Computed values

Calculations on BaBPO₅ (P3₂21) with DFT (r2SCAN) yield a strongest infrared line of 933 cm-1, a strongest infrared line's intensity of 1779 km/mol, a total infrared intensity of 6313 km/mol and a highest polar longitudinal frequency of 1249 cm-1.
With r²SCAN+rVV10 and r²SCAN, we obtain for Ag₂In₂Te₃S (C2) a strongest infrared line of 291 cm-1, a strongest infrared line's intensity of 479 km/mol, a total infrared intensity of 1412 km/mol and a highest polar longitudinal frequency of 310 cm-1.
Calculations on Ho₂CuGe₄O₁₂ (P1̄) with r²SCAN and HSE06 yield a strongest infrared line of 760 cm-1, a strongest infrared line's intensity of 2063 km/mol, a total infrared intensity of 12035 km/mol and a highest polar longitudinal frequency of 908 cm-1.
Calculations on Mn(NO₃)₂ (Pa3̄) with r²SCAN+U and HSE06 yield a strongest infrared line of 1379 cm-1, a strongest infrared line's intensity of 4512 km/mol, a total infrared intensity of 5224 km/mol and a highest polar longitudinal frequency of 1476 cm-1.
With DFT (r2SCAN), we obtain for La₂P₃N₇ (C2/c) a strongest infrared line of 913 cm-1, a strongest infrared line's intensity of 2932 km/mol, a total infrared intensity of 16712 km/mol and a highest polar longitudinal frequency of 1164 cm-1.
Calculations on PdCrSnO₆ (P4₂nm) with r²SCAN and PBEsol+U yield a strongest infrared line of 533 cm-1, a strongest infrared line's intensity of 2643 km/mol, a total infrared intensity of 10051 km/mol and a highest polar longitudinal frequency of 746 cm-1.
With DFT (r2SCAN), we obtain for Sr₅(AsO₄)₃F (P6₃/m) a strongest infrared line of 809 cm-1, a strongest infrared line's intensity of 2562 km/mol, a total infrared intensity of 9480 km/mol and a highest polar longitudinal frequency of 877 cm-1.
With r²SCAN+rVV10 and r²SCAN, we obtain for Cd₃ZnTe₄ (P4̄3m) a strongest infrared line of 144 cm-1, a strongest infrared line's intensity of 499 km/mol, a total infrared intensity of 1009 km/mol and a highest polar longitudinal frequency of 182 cm-1.